Q: What does PW91 give for InAuPdSb in P3m1?
A: The volume of the unit cell (4 atoms) is 88.11 Å³.

Task: estimate the SevenNet-l3i5 (machine-learned potential) result for Zr3N4 in C2/m.
Answer: unit cell volume (Z = 2) 194.2 Å³ and volume per atom 13.87 Å³